At the DFT-PBEsol level, cubic Rh4Co4Hg4Al3Ga (P-43m, cubic) shows a volume of the unit cell of 228.5 Å³ and a number of formula units Z of 1.

At the HSEsol level, Ta2Nb4MoW5 (Cm) shows a volume of the unit cell of 391.5 Å³ and a number of atoms in the cell of 24.

According to DFT-r2SCAN, orthorhombic Ge3Si2C (Imm2, orthorhombic) has a volume of the unit cell (Z = 2) of 211.4 Å³.

According to DFT-r2SCAN, triclinic potassium magnesium phosphide (K4MgP14) (P-1, triclinic) has a volume of the unit cell of 1042 Å³ and a number of atoms in the cell of 38.

According to r2SCAN+rVV10, orthorhombic Rb3SbTe4 (Cmc21, orthorhombic) has a volume of the unit cell of 1329 Å³ and a number of formula units Z of 4.

According to MS1, cubic barium titanium tin oxide (Ba2TiSnO6) (Fm-3m, cubic) has a volume of the unit cell (40 atoms) of 542.8 Å³.

At the PET-MAD-S 1.6 (machine-learned potential) level, SrZnInGa2 (C2) shows a volume of the unit cell of 221.3 Å³, a number of formula units Z of 2 and a volume per atom of 22.13 Å³.

At the vdW-DF-C09 level, orthorhombic Cd4SSe3 (Pmn21, orthorhombic) shows a volume of the unit cell of 442.0 Å³ and a number of formula units Z of 2.

At the PET-MAD-S 1.6 (machine-learned potential) level, orthorhombic Mo3Ru2Cu3 intermetallic (Amm2, orthorhombic) shows a volume of the unit cell of 219.9 Å³, a number of formula units Z of 2 and a volume per atom of 13.74 Å³.

According to DFT-PBE, triclinic Ga3Al5Sb7As (P1, triclinic) has a volume of the unit cell of 469.0 Å³ and a number of formula units Z of 1.

At the DFT-HSE06 level, tetragonal strontium lanthanum copper oxide (SrLaCuO4) (I4mm, tetragonal) shows a volume of the unit cell of 182.4 Å³ and a number of formula units Z of 2.

According to DFT-PBEsol, CsMg2Hg2As3 (Pmmm) has a volume of the unit cell of 211.9 Å³ and a number of atoms in the cell of 8.

According to DFT-PBE, orthorhombic chromium niobium germanide (Cr2Nb4Ge5) (Ibam, orthorhombic) has a volume of the unit cell (Z = 4) of 689.5 Å³ and a volume per atom of 15.67 Å³.

At the WC level, monoclinic SrLaSn4 intermetallic (P2/m, monoclinic) shows a volume of the unit cell (6 atoms) of 185.3 Å³.

At the DFT-r2SCAN level, orthorhombic tungsten boride (W6B) (Fmmm, orthorhombic) shows a volume of the unit cell of 408.5 Å³ and a number of formula units Z of 4.

According to r2SCAN+U, monoclinic lithium magnesium vanadium oxide (Li2MgVO4) (P2/m, monoclinic) has a volume of the unit cell (Z = 1) of 70.48 Å³ and a volume per atom of 8.810 Å³.

According to vdW-DF2, corundum-type Mg4Ta2O9 (P-3c1) has a volume of the unit cell (Z = 2) of 343.2 Å³.

At the DFT-PBEsol level, orthorhombic lithium thioindate (Pmn21, orthorhombic) shows a volume of the unit cell (8 atoms) of 180.1 Å³.

At the DFT-r2SCAN level, hexagonal Zr3Ti5Mo intermetallic (P-62m, hexagonal) shows a volume of the unit cell (Z = 1) of 173.9 Å³.

At the HSEsol level, monoclinic barium tellurite (P21/m, monoclinic) shows a volume of the unit cell (10 atoms) of 180.1 Å³.

At the DFT-r2SCAN level, MgCuSn (F-43m) shows a volume of the unit cell of 235.8 Å³ and a number of formula units Z of 4.

At the PBE+D3 level, Al5As4Sb (Cm) shows a volume of the unit cell (20 atoms) of 492.2 Å³.

At the DFT-HSE06 level, monoclinic Cs2GeTe3 (C2/m, monoclinic) shows a volume of the unit cell of 1159 Å³ and a number of formula units Z of 4.

At the OFR2 level, cubic VCu3 intermetallic (Pm-3m, cubic) shows a volume of the unit cell of 49.51 Å³ and a number of atoms in the cell of 4.